DFT results

monoclinic ordered ZnTe0.5Se0.5 in Cm, F(Te) center, under growth conditions most conducive to the defect, on the 2a site at (0.43, 0, 0.8); r2SCAN+rVV10 with HSE06 band edges; defect formation energy of the +1 charge state for E_F at the valence band edge 0.54 eV; defect formation energy of the 0 charge state for E_F at the valence band edge 2.38 eV; defect formation energy of the -1 charge state for E_F at the valence band edge 3.23 eV